{"formula": "Nd4N2Se3", "sg": "#15", "xc": "DFT (r2SCAN)", "remark": "4f levels left out", "slope of E_g versus pressure [meV/GPa]": -19.1, "theoretical band gap volume deformation potential [eV]": 1.33, "theoretical dE_g^dir/d ln V [eV]": 1.51, "bulk modulus [GPa]": 69.3}
{"formula": "laurionite-type barium chloride hydroxide", "xc": "r²SCAN shifted to the HSE06 gap", "n_∞": 1.75, "optical dielectric constant": 3.07, "index of refraction at 589 nm": 1.77, "birefringence in the long-wavelength limit": 0.010, "birefringence at a wavelength of 589 nm": 0.011, "reciprocal dispersive power": 51}
{"formula": "TlSbF4", "sg": "#5", "case": "ε_biax = +1% in the (001) plane", "xc": "DFT (PBEsol)", "remark": "doubtful: it relaxed to a cell whose proportions differ from the given one's by over 8%", "lowest q = 0 optical phonon frequency ν_opt (minus sign if imaginary) [cm-1]": 42.62}
{"formula": "BiSb2Te3", "sg": "#164", "case": "(0001) surface plane, terminated by Te over Bi", "xc": "r²SCAN+rVV10", "surface energy [J m-2]": 0.16}
{"formula": "C16H11OCl", "sg": "#1", "xc": "r²SCAN+rVV10", "stiffness coefficient c24 [GPa]": -1.6, "stiffness coefficient c25 [GPa]": 1.0, "stiffness coefficient c26 [GPa]": 2.1, "stiffness coefficient c34 [GPa]": -4.1, "stiffness coefficient c35 [GPa]": 4.4, "stiffness coefficient c36 [GPa]": -1.0}
{"formula": "Zn2Ni2Sr", "sg": "#70", "xc": "DFT (r2SCAN)", "imaginary part of the interband dielectric function at 3 eV": 9.1, "imaginary part of the interband dielectric function at 5 eV": 3.7}
{"formula": "promethia", "sg": "#12", "xc": "DFT (r2SCAN)", "electron Fröhlich coupling constant": 3.45, "electron-polaron binding energy E_b [meV]": 202, "electron-polaron mass m_pol [m0]": 2.8, "average energy of the polar longitudinal-optic modes [meV]": 55}
{"formula": "C4H8Cl2CoO2", "sg": "#15", "xc": "hybrid DFT (HSE06)", "theoretical direct band gap [eV]": 4.55}